First-principles data

When Sc2AsSb in P4/mmm is calculated with PBEsol, the density of states within about 0.2 eV of the Fermi energy is 0.149 states/eV per atom, the G_VRH is 45.82 GPa, the Young's modulus E in the Hill approximation is 115.5 GPa, the relative energy E_rel (reference: P63/mmc structure) is 57.51 meV/atom, the Poisson's ratio (Voigt–Reuss–Hill average) is 0.260 and the aggregate compressional wave velocity V_P is 5.142 km s⁻¹.
We ran r²SCAN+rVV10 on trigonal TiHf3Se7Te in P3m1, No. 156 (lattice parameters set to Hf3ZrSe7Te values) and found that its calculated E_gap is 0.00 eV.
We ran r²SCAN on tetragonal Li2Rb2SeTe in P4mm, No. 99 and found that its formation energy per atom is -1.32 eV per atom.
When monoclinic manganese titanium oxide (MnTi2O5) in C2/c, No. 15 is calculated with r²SCAN+U, the single-crystal elastic constant C44 is 71.1 GPa, the single-crystal elastic constant C55 is 75.8 GPa, the single-crystal elastic constant C66 is 72.7 GPa, the single-crystal elastic constant C15 is 4.9 GPa, the single-crystal elastic constant C25 is 16.0 GPa and the single-crystal elastic constant C35 is -13.3 GPa.
We ran r²SCAN on the (110) surface of Sr2GeN2 in P42/mbc (ending in Ge over Sr) and found that its change in distance of the outermost Ge atoms from the slab midplane on relaxation is 0.02 Å.
We ran HSE06 on Os2Hg2O7 pyrochlore and found that its calculated E_gap is 0.80 eV.
We ran r²SCAN+rVV10 on tetragonal rubidium gold thallium phosphide (RbAu4TlP2) in I-4, No. 82 and found that its electron effective mass is 0.58 m₀.
When orthorhombic iron boride (Fe4B3) in Pnma, No. 62 is calculated with r²SCAN, the formation energy per atom is -0.24 eV per atom.
We ran r²SCAN on CoIr3 in Pmm2 and found that its cell volume per atom is 13.6 Å3/atom.
We ran M11-L on cubic HgYAuGa intermetallic in F-43m, No. 216 and found that its density of states within about 0.2 eV of the Fermi energy is 0.389 states/eV per atom.
We ran r²SCAN on orthorhombic La2CN3Cl in Cmmm, No. 65 and found that its calculated E_gap is 2.11 eV.
We ran HSE06 with spin–orbit coupling on conduction electrons in tetragonal ScRb2Si4O10F in I4/m, No. 87 and found that its maximum S²σ/τ at 300 K is 9.8 ×10¹⁰ W/(m K² s), its maximum S²σ/τ at 600 K is 21 ×10¹⁰ W/(m K² s) and its maximum S²σ/τ at 900 K is 30 ×10¹⁰ W/(m K² s).
When cubic barium uranium oxide (Ba6UO8) in Fm-3m, No. 225 is calculated with r²SCAN+U, the magnetic moment is 0.13 μ_B/atom.
When the (10-10) surface of rhombohedral BaCu2Al intermetallic in R-3m, No. 166 (6.2 Å thick) is calculated with HSE06, the density of states within about 0.2 eV of the Fermi energy is 0.363 states/eV per atom.
We ran r²SCAN on orthorhombic RhPtZn6 intermetallic in Fmmm, No. 69 and found that its CIELAB lightness L* is 84, its redness (a*) is 2, its CIELAB b* (+ yellow, − blue) is 6 and its C* (CIELAB color) is 6.
We ran r²SCAN on amorphous Al78B10Li7Si5 oxide (remark: a learned potential made the glass) and found that its static relative permittivity ε_r is 7.904.
When a substitutionally disordered alloy of Au0.254Ag0.746 in Fm-3m, No. 225 is calculated with r²SCAN, the average NN distance d(Au–Au) is 2.92 Å, the mean nearest-neighbor Au–Ag bond distance is 2.90 Å and the average NN distance d(Ag–Ag) is 2.90 Å.
When Ta(110) on ZrO2(210) (polar orthorhombic hafnia structure) is calculated with r²SCAN+rVV10 (remark: this method failed a lab check: a work of adhesion's change between two substrates), the work of separation is 1.84 J/m², the work of adhesion (limited to the metal's work of cohesion) is 1.84 J/m² and the wetting angle is 111 deg.
When monoclinic chromium niobium oxide (CrNbO4) in C2/m, No. 12 is calculated with HSE06, the largest sphere-integrated Cr moment magnitude is 2.41 Bohr magnetons.
When monoclinic C6H6CuIN2O in P21/c, No. 14 is calculated with r²SCAN+rVV10 shifted to the HSE06 gap, the refractive index extrapolated to infinite wavelength is 1.88, the ε_∞ is 3.54, the optical constant n at 589 nm is 1.96, the long-wavelength refractive-index anisotropy is 0.198, the optical anisotropy Δn (589 nm) is 0.240 and the direct absorption edge (α = 1 μm⁻¹) is 2.86 eV.
When Tl2Sc2UTe6 in C2/m is calculated with r²SCAN+rVV10, the Sc–Te nearest-neighbor distance is 2.94 Å, the U–Te nearest-neighbor distance is 3.05 Å and the Tl–Te nearest-neighbor distance is 3.39 Å.
We ran r²SCAN on orthorhombic BaMg5Al2 intermetallic in Immm, No. 71 (remark: metallic, and in good metals electrons carry most of the heat) and found that its Pugh's ductility index (B/G) is 1.45, its longitudinal wave speed c_L is 5.38 km s⁻¹, its transverse sound velocity is 3.22 km s⁻¹, its v_m is 3.57 km s⁻¹, its T_Debye is 357 K and its κ_min is 0.74 W m⁻¹ K⁻¹.
We ran r²SCAN on orthorhombic Ta3Rh4Cu intermetallic in Pmma, No. 51 and found that its CIELAB lightness L* is 81, its redness (a*) is 0.00, its CIELAB b* (+ yellow, − blue) is 3 and its C* (CIELAB color) is 3.
When monoclinic WNb2La2SrO12 in P21/c, No. 14 is calculated with Boltzmann equation in r²SCAN, the κ_L anisotropy (max/min) at 600 K from the r²SCAN phonon BTE is 1.18, the κ_lat along the lowest-conductivity axis (T = 600 K, BTE, r²SCAN) is 1.28 W m⁻¹ K⁻¹, the mean relative phonon linewidth at 600 K (BTE, r2SCAN) is 5.66 % and the avg. lattice thermal conductivity (LTC) at 600 K with the r2SCAN meta-GGA is 1.39 W m⁻¹ K⁻¹.
When the (110) surface of cubic Ta2MnOs intermetallic in Fm-3m, No. 225 is calculated with the study of adsorption in HSE06+D4 (starting from r²SCAN's structures), the ΔE_H* (HSE06+D4) is -1.15 eV.
We ran r²SCAN on tetragonal manganese cobalt zinc carbide (MnCo2ZnC) in P4/mmm, No. 123 and found that its σ_abs/V for a small spherical nanoparticle in water at λ = 400–700 nm is 17 μm²/μm³ and its σ_abs/V for a small spherical nanoparticle in water at λ = 700–1350 nm is 6.6 μm²/μm³.
We ran r²SCAN+rVV10 on monoclinic Ba2Ga3Bi2 intermetallic in C2/m, No. 12 and found that its unscreened plasma energy of the conduction electrons is 3.48 eV, its minimum Drude plasma frequency over polarization directions is 1.78 eV, its lowest plasmon frequency is 10.79 eV, its solar energy absorption of an opaque layer is 51 %, its VLT (10 nm film) is 26 % and its spectral extent of optical hyperbolicity is 0.20 eV.
When orthorhombic GeO in Imm2, No. 44 (at a pressure of 1 GPa) is calculated with LDA, the lowest zone-center optical phonon frequency (negative if imaginary) is 128.9 1/cm.
We ran r²SCAN+U on Na2Li3CoO4 in Pnnm and found that its maximum local spin magnetic moment μ_spin within a sphere is 2.78 Bohr magnetons and its altermagnetic stabilisation energy, min E_other − min E_AM is -3.2 meV per magnetic atom.
We ran r²SCAN+U on FePO4·2H2O in P21/c and found that its root-mean-square displacement of phosphorus atoms along a at 298 K is 0.071 Å, its root-mean-square displacement of phosphorus atoms along b at 298 K is 0.070 Å, its r.m.s. amplitude of thermal vibration of P along the c-axis at T = 298 K is 0.077 Å, its root-mean-square displacement of oxygen atoms along a at 298 K is 0.099 Å, its root-mean-square displacement of oxygen atoms along b at 298 K is 0.100 Å and its r.m.s. amplitude of thermal vibration of O along the c-axis at T = 298 K is 0.116 Å.
We ran r²SCAN on tetragonal SrMg2Ag2 intermetallic in I4/mmm, No. 139 and found that its unscreened plasma energy of the conduction electrons is 5.51 eV, its minimum Drude plasma frequency over polarization directions is 5.04 eV, its lowest plasmon frequency is 8.33 eV, its negative of the ratio of the real to the imaginary part of the permittivity at 633 nm is 3.1, its solar energy absorption of an opaque layer is 16 % and its VLT (10 nm film) is 49 %.
We ran r²SCAN+rVV10 with HSE06 band edges on cubic PbS(100) covered by cubic BaSe(100) and found that its VBO (BaSe relative to PbS) is -1.03 eV and its CBO (BaSe relative to PbS) is 1.19 eV.